First-principles data

Crystal  Method  Remark  Result
amorphous Al₂O₃-SiO₂-K₂O (36.7 mol% Al₂O₃ and 7.2 mol% K₂O, balance SiO₂)  r2SCAN+rVV10  a learned potential made the glass  mean Z*_Al 2.64 e; mean Z*_K 1.20 e; mean Z*_O -1.67 e; mean Z*_Si 3.07 e
amorphous Si40Al31Hf29 oxynitride with 50% N  r2SCAN+rVV10  a learned potential made the glass  mean Z*_Al 2.84 e; mean Z*_Hf 4.48 e; mean Z*_N -2.55 e; mean Z*_O -2.15 e; mean Z*_Si 3.26 e
amorphous ZrO₂-Ta₂O₅-GeO₂ (19.2 mol% GeO₂ and 13 mol% Ta₂O₅, balance ZrO₂)  r2SCAN+rVV10  a learned potential made the glass  mean Z*_Ge 3.85 e; mean Z*_O -2.42 e; mean Z*_Ta 5.78 e; mean Z*_Zr 5.22 e
amorphous SiO₂-MgO-Al₂O₃ (36 mol% MgO and 16.3 mol% Al₂O₃, balance SiO₂)  r2SCAN+rVV10  a learned potential made the glass  mean Z*_Al 2.73 e; mean Z*_Mg 2.03 e; mean Z*_O -1.70 e; mean Z*_Si 3.07 e